Calculated properties

r²SCAN predicts that Mo3CrGa2C2 (P3m1) has a unit cell volume of 103.4 Å³, a number of formula units Z of 1 and a volume per atom of 12.93 Å³. PET-MAD-S 1.6 (machine-learned potential) predicts that Mg3Zn3S4Se2 (P3m1) has a conventional cell volume (Z = 1) of 266.8 Å³. MACE-MPA-0 (machine-learned potential) gives Cd3 Mg1 S2 Se2 (No. 160) a unit cell volume (hexagonal axes) of 658.0 Å³ and a number of formula units Z of 3. PBEsol gives LiO (dilithium peroxide) (No. 12) a unit cell volume of 70.61 Å³ and a number of atoms in the cell of 8. r²SCAN predicts that Ba2 H1 Lu1 O5 Zr1 (No. 8) has a cell volume (20 atoms) of 308.4 Å³ and a volume per atom of 15.42 Å³. PBEsol predicts that Ag1 Al4 Co1 Ni2 (No. 123) has a conventional cell volume (8 atoms) of 101.0 Å³. LAK gives In1 N2 Y1 (No. 166) a volume of the conventional unit cell (hexagonal axes) of 336.1 Å³ and a number of formula units Z of 6. PET-OMat-S (machine-learned potential) predicts that HfZrNbN3 (P21/m) has a volume of the unit cell of 139.5 Å³, a number of atoms in the cell of 12 and a volume per atom of 11.62 Å³. r²SCAN gives Nb1 Rh1 (No. 51) a unit cell volume (4 atoms) of 62.92 Å³. r²SCAN predicts that K2 O3 Pb2 (No. 199) has a cell volume (28 atoms) of 602.6 Å³. MACE-MPA-0 (machine-learned potential) predicts that In (I4/mmm) (remark: doubtful: it relaxed to a cell whose proportions differ from the given one's by over 8%) has a cell volume of 54.42 Å³, a number of atoms in the cell of 2 and a volume per atom of 27.21 Å³. rVV10 predicts that ordered Sn0.5Si0.5Se2 (No. 2) (remark: doubtful: it relaxed to a cell whose proportions differ from the given one's by over 8%) has a cell volume V of 148.7 Å³ and a number of atoms in the cell of 6. r²SCAN+rVV10 gives Br3 N1 Tb2 (No. 12) a unit cell volume of 610.1 Å³ and a number of formula units Z of 4. r²SCAN+rVV10 predicts that Rb2HgTeSe (P21/m) has a volume of the conventional unit cell of 396.3 Å³ and a number of formula units Z of 2. r²SCAN gives Bi2 F8 Hg1 (No. 166) a volume of the conventional unit cell (hexagonal axes) of 442.2 Å³, a number of atoms in the cell of 33 and a volume per atom of 13.40 Å³. PET-OMat-S (machine-learned potential) gives Mg3 Pt2 Sn2 (No. 166) a cell volume V (hexagonal axes, Z = 3) of 415.6 Å³. MACE-MPA-0 (machine-learned potential) gives Cu2 Ni1 O3 (No. 59) (remark: not the ground state) a unit cell volume (Z = 2) of 122.0 Å³. rVV10 predicts that Be4SeS3 (I4mm) has a volume of the unit cell of 269.3 Å³ and a number of atoms in the cell of 16. PBE gives BaPd(IO3)4 (P1) a unit-cell volume (18 atoms) of 326.5 Å³. r²SCAN+U+rVV10 gives CuRe2O8 (cupric perrhenate) (No. 2) a cell volume (11 atoms) of 166.9 Å³. r²SCAN gives AuF (gold monofluoride) (No. 63) a unit cell volume of 121.9 Å³, a number of atoms in the cell of 8 and a volume per atom of 15.24 Å³. r²SCAN gives Au1 Ga12 Y4 (No. 229) a volume of the conventional unit cell of 641.9 Å³ and a number of formula units Z of 2. r²SCAN predicts that Ag1 Sc1 Y2 (No. 123) has a conventional cell volume of 106.4 Å³ and a number of atoms in the cell of 4. r²SCAN predicts that Cu6 Pt5 Zn1 (No. 71) has a conventional cell volume (24 atoms) of 319.5 Å³.